Calculated properties

K2YbMoO4(PO4) [Ibca] | r²SCAN | electron DOS effective mass 24 m0 | Nc at 300 K 2.9e+21 per cm³ | separation between the lowest conduction band and the next one of the same spin 0.00 eV | separation between Ec↑ and Ec↓ 3.05 eV | hole effective mass mh* 18 m0 | mdh* 10 m0
Li4CrSiO6 [C2] | r2SCAN+U | electron DOS effective mass 4.0 m0 | Nc at 300 K 2e+20 per cm³ | separation between the lowest conduction band and the next one of the same spin 2.54 eV | separation between Ec↑ and Ec↓ 1.61 eV | hole effective mass mh* 3.1 m0 | mdh* 1.9 m0
C12H11N3O3 [P-1] | r2SCAN+rVV10 | electron DOS effective mass 5.6 m0 | Nc at 300 K 3.3e+20 per cm³ | energy distance from the lowest conduction band to the next 0.03 eV | hole effective mass mh* 10 m0 | mdh* 10 m0 | valence band effective density of states Nv at 300 K 8.5e+20 per cm³
Rb2CaH4 [I4/mmm] | r²SCAN | electron DOS effective mass 3.1 m0 | Nc at 300 K 1.4e+20 per cm³ | energy distance from the lowest conduction band to the next 1.07 eV | hole effective mass mh* 2.2 m0 | mdh* 7.8 m0 | valence band effective density of states Nv at 300 K 5.5e+20 per cm³
CrV3(PO4)6 [R3] | r2SCAN+U | electron DOS effective mass 8.9 m0 | Nc at 300 K 6.6e+20 per cm³ | separation between the lowest conduction band and the next one of the same spin 0.00 eV | separation between Ec↑ and Ec↓ 0.08 eV | mdh* 16 m0 | valence band effective density of states Nv at 300 K 1.6e+21 per cm³
C28H30N4O4 [P-1] | r2SCAN+rVV10 | electron DOS effective mass 3.5 m0 | Nc at 300 K 1.6e+20 per cm³ | energy distance from the lowest conduction band to the next 0.30 eV | hole effective mass mh* 4.7 m0 | mdh* 8.9 m0 | valence band effective density of states Nv at 300 K 6.7e+20 per cm³
Tl2CuPu3O12 [C2/m] | r²SCAN | electron DOS effective mass 4.1 m0 | Nc at 300 K 2e+20 per cm³ | separation between the lowest conduction band and the next one of the same spin 0.13 eV | hole effective mass mh* 2.1 m0 | mdh* 2.6 m0 | valence band effective density of states Nv at 300 K 1.1e+20 per cm³
Ni5V2O8(OH)4 [C2/m] | r2SCAN+U | electron DOS effective mass 6.5 m0 | Nc at 300 K 4.2e+20 per cm³ | separation between the lowest conduction band and the next one of the same spin 0.01 eV | separation between Ec↑ and Ec↓ 0.09 eV | hole effective mass mh* 4.5 m0 | mdh* 4.5 m0